Computed values

According to PBE0, β-GeS2 (remark: it relaxed far from the starting structure) has a volume of the unit cell (Z = 16) of 1501 Å³.
According to r²SCAN, HNa4O5V in No. 62 has a cell volume of 545.6 Å³ and a number of formula units Z of 4.
According to SevenNet-0+D3(BJ) (machine-learned potential), NaMgHI2 in P2/m has a volume of the unit cell (Z = 1) of 122.1 Å³.
At the r²SCAN level, Cd4S7Zn3 in No. 160 shows a unit cell volume (hexagonal axes, Z = 3) of 957.5 Å³.